Simulation summary

r2SCAN+rVV10 with HSE06 band edges predicts that Fm-3m NaBr(100) on Pm-3m BaSnO3(100), fit 2 has a band offset VBM(film) − VBM(substrate) of 0.0204 eV and a band offset CBM(film) − CBM(substrate) of 2.77 eV.
r2SCAN gives the (01-15) surface of MnNi4Ga2Al (space group R-3m) a work function φ of 4.42 eV.